{"formula": "Ba7Al4Ge9", "sg": "No. 42", "xc": "DFT (r2SCAN)", "ω_p [eV]": 1.56, "Fermi velocity v_F (rms) [×10⁵ m/s]": 2.73, "ρ·λ [×10⁻¹⁶ Ω m²]": 62.8, "lowest Drude plasma frequency [eV]": 0.98, "maximum Drude plasma frequency [eV]": 2.31, "best-axis ρλ [×10⁻¹⁶ Ω m²]": 32.9}
{"formula": "ordered Hf2Sn0.5Si0.5C", "sg": "No. 187", "xc": "DFT (r2SCAN)", "ω_p [eV]": 4.29, "Fermi velocity v_F (rms) [×10⁵ m/s]": 6.31, "ρ·λ [×10⁻¹⁶ Ω m²]": 17.9, "lowest Drude plasma frequency [eV]": 2.49, "maximum Drude plasma frequency [eV]": 4.96, "best-axis ρλ [×10⁻¹⁶ Ω m²]": 14.1}
{"formula": "Ca5Au2Sn", "sg": "No. 140", "xc": "DFT (r2SCAN)", "ω_p [eV]": 2.01, "Fermi velocity v_F (rms) [×10⁵ m/s]": 3.06, "ρ·λ [×10⁻¹⁶ Ω m²]": 41.0, "lowest Drude plasma frequency [eV]": 2.00, "maximum Drude plasma frequency [eV]": 2.04, "best-axis ρλ [×10⁻¹⁶ Ω m²]": 41.0}
{"formula": "YbAgSi", "sg": "No. 189", "xc": "DFT (r2SCAN)", "ω_p [eV]": 2.77, "Fermi velocity v_F (rms) [×10⁵ m/s]": 1.65, "ρ·λ [×10⁻¹⁶ Ω m²]": 17.6, "lowest Drude plasma frequency [eV]": 2.47, "maximum Drude plasma frequency [eV]": 3.30, "best-axis ρλ [×10⁻¹⁶ Ω m²]": 12.9}
{"formula": "SrLa12Co6", "sg": "No. 204", "xc": "DFT (r2SCAN)", "ω_p [eV]": 1.75, "Fermi velocity v_F (rms) [×10⁵ m/s]": 2.13, "ρ·λ [×10⁻¹⁶ Ω m²]": 36.5, "degree of spin polarization of the current [%]": -4}
{"formula": "Ni20Ga3B6", "sg": "No. 225", "xc": "DFT (r2SCAN)", "ω_p [eV]": 3.01, "Fermi velocity v_F (rms) [×10⁵ m/s]": 2.81, "ρ·λ [×10⁻¹⁶ Ω m²]": 16.4}
{"formula": "MnCo2", "sg": "No. 63", "xc": "DFT (r2SCAN)", "ω_p [eV]": 5.25, "Fermi velocity v_F (rms) [×10⁵ m/s]": 5.40, "ρ·λ [×10⁻¹⁶ Ω m²]": 11.6, "lowest Drude plasma frequency [eV]": 4.92, "maximum Drude plasma frequency [eV]": 5.47, "best-axis ρλ [×10⁻¹⁶ Ω m²]": 10.7}
{"formula": "Hf2NbSn", "sg": "P4/mmm", "xc": "DFT (r2SCAN)", "ω_p [eV]": 3.87, "Fermi velocity v_F (rms) [×10⁵ m/s]": 4.43, "ρ·λ [×10⁻¹⁶ Ω m²]": 15.2, "lowest Drude plasma frequency [eV]": 3.81, "maximum Drude plasma frequency [eV]": 3.90, "best-axis ρλ [×10⁻¹⁶ Ω m²]": 15.1}
{"formula": "Fe2AlSi", "sg": "No. 225", "xc": "DFT (r2SCAN)", "ω_p [eV]": 5.24, "Fermi velocity v_F (rms) [×10⁵ m/s]": 4.25, "ρ·λ [×10⁻¹⁶ Ω m²]": 8.47, "degree of spin polarization of the current [%]": -7}
{"formula": "CaGaSb", "sg": "No. 63", "xc": "r2SCAN+rVV10", "ω_p [eV]": 1.27, "Fermi velocity v_F (rms) [×10⁵ m/s]": 4.53, "ρ·λ [×10⁻¹⁶ Ω m²]": 149, "lowest Drude plasma frequency [eV]": 0.82, "maximum Drude plasma frequency [eV]": 1.81, "best-axis ρλ [×10⁻¹⁶ Ω m²]": 82.5}
{"formula": "HfMn2Si2", "sg": "No. 139", "xc": "DFT (r2SCAN)", "ω_p [eV]": 4.31, "Fermi velocity v_F (rms) [×10⁵ m/s]": 5.11, "ρ·λ [×10⁻¹⁶ Ω m²]": 14.8, "lowest Drude plasma frequency [eV]": 3.84, "maximum Drude plasma frequency [eV]": 5.12, "best-axis ρλ [×10⁻¹⁶ Ω m²]": 11.9}
{"formula": "LiSmGe2", "sg": "Pnma", "xc": "DFT (r2SCAN)", "ω_p [eV]": 2.75, "Fermi velocity v_F (rms) [×10⁵ m/s]": 4.26, "ρ·λ [×10⁻¹⁶ Ω m²]": 29.4, "lowest Drude plasma frequency [eV]": 2.11, "maximum Drude plasma frequency [eV]": 3.71, "best-axis ρλ [×10⁻¹⁶ Ω m²]": 17.7}
{"formula": "Sr4Hf3IrO12", "sg": "No. 2", "xc": "DFT (r2SCAN)", "ω_p [eV]": 0.40, "Fermi velocity v_F (rms) [×10⁵ m/s]": 1.00, "ρ·λ [×10⁻¹⁶ Ω m²]": 340, "lowest Drude plasma frequency [eV]": 0.29, "maximum Drude plasma frequency [eV]": 0.47, "best-axis ρλ [×10⁻¹⁶ Ω m²]": 252}
{"formula": "La2Pd9Al16", "sg": "Immm", "xc": "DFT (r2SCAN)", "ω_p [eV]": 4.22, "Fermi velocity v_F (rms) [×10⁵ m/s]": 6.76, "ρ·λ [×10⁻¹⁶ Ω m²]": 19.5, "lowest Drude plasma frequency [eV]": 2.55, "maximum Drude plasma frequency [eV]": 5.91, "best-axis ρλ [×10⁻¹⁶ Ω m²]": 10.4}
{"formula": "Rh2GaSi", "sg": "P4/mmm", "xc": "DFT (r2SCAN)", "ω_p [eV]": 5.19, "Fermi velocity v_F (rms) [×10⁵ m/s]": 6.47, "ρ·λ [×10⁻¹⁶ Ω m²]": 14.0, "lowest Drude plasma frequency [eV]": 4.52, "maximum Drude plasma frequency [eV]": 6.32, "best-axis ρλ [×10⁻¹⁶ Ω m²]": 9.89}
{"formula": "Ti7In5", "sg": "No. 12", "xc": "DFT (r2SCAN)", "ω_p [eV]": 1.29, "Fermi velocity v_F (rms) [×10⁵ m/s]": 1.28, "ρ·λ [×10⁻¹⁶ Ω m²]": 40.9, "lowest Drude plasma frequency [eV]": 1.05, "maximum Drude plasma frequency [eV]": 1.47, "best-axis ρλ [×10⁻¹⁶ Ω m²]": 31.5}
{"formula": "SrEuZrTiO6", "sg": "F-43m", "xc": "DFT (r2SCAN)", "ω_p [eV]": 0.32, "Fermi velocity v_F (rms) [×10⁵ m/s]": 1.21, "ρ·λ [×10⁻¹⁶ Ω m²]": 853, "degree of spin polarization of the current [%]": 96}
{"formula": "Ni4InSb12", "sg": "No. 204", "xc": "DFT (r2SCAN)", "ω_p [eV]": 3.81, "Fermi velocity v_F (rms) [×10⁵ m/s]": 4.65, "ρ·λ [×10⁻¹⁶ Ω m²]": 17.0}
{"formula": "MnGeO", "sg": "No. 44", "xc": "DFT (r2SCAN)", "ω_p [eV]": 4.37, "Fermi velocity v_F (rms) [×10⁵ m/s]": 6.97, "ρ·λ [×10⁻¹⁶ Ω m²]": 19.9, "lowest Drude plasma frequency [eV]": 1.15, "maximum Drude plasma frequency [eV]": 5.87, "best-axis ρλ [×10⁻¹⁶ Ω m²]": 11.5}
{"formula": "ScPt2Zn4", "sg": "P42/mnm", "xc": "DFT (r2SCAN)", "ω_p [eV]": 4.93, "Fermi velocity v_F (rms) [×10⁵ m/s]": 6.37, "ρ·λ [×10⁻¹⁶ Ω m²]": 14.0, "lowest Drude plasma frequency [eV]": 4.38, "maximum Drude plasma frequency [eV]": 5.87, "best-axis ρλ [×10⁻¹⁶ Ω m²]": 10.5}
{"formula": "Ti8VSb2", "sg": "No. 71", "xc": "DFT (r2SCAN)", "ω_p [eV]": 1.81, "Fermi velocity v_F (rms) [×10⁵ m/s]": 1.76, "ρ·λ [×10⁻¹⁶ Ω m²]": 28.9, "lowest Drude plasma frequency [eV]": 1.38, "maximum Drude plasma frequency [eV]": 2.15, "best-axis ρλ [×10⁻¹⁶ Ω m²]": 19.0}
{"formula": "AgZrSnS4", "sg": "Imma", "xc": "DFT (r2SCAN)", "ω_p [eV]": 2.41, "Fermi velocity v_F (rms) [×10⁵ m/s]": 4.00, "ρ·λ [×10⁻¹⁶ Ω m²]": 38.3, "lowest Drude plasma frequency [eV]": 1.75, "maximum Drude plasma frequency [eV]": 3.07, "best-axis ρλ [×10⁻¹⁶ Ω m²]": 27.6}
{"formula": "Cu2ZnMnTe4", "sg": "No. 121", "xc": "r2SCAN+rVV10", "ω_p [eV]": 2.80, "Fermi velocity v_F (rms) [×10⁵ m/s]": 3.93, "ρ·λ [×10⁻¹⁶ Ω m²]": 30.2, "lowest Drude plasma frequency [eV]": 2.77, "maximum Drude plasma frequency [eV]": 2.85, "best-axis ρλ [×10⁻¹⁶ Ω m²]": 29.7}
{"formula": "Sr2Mg3In", "sg": "No. 166", "xc": "DFT (r2SCAN)", "ω_p [eV]": 4.37, "Fermi velocity v_F (rms) [×10⁵ m/s]": 5.88, "ρ·λ [×10⁻¹⁶ Ω m²]": 16.1, "lowest Drude plasma frequency [eV]": 4.08, "maximum Drude plasma frequency [eV]": 4.89, "best-axis ρλ [×10⁻¹⁶ Ω m²]": 13.9}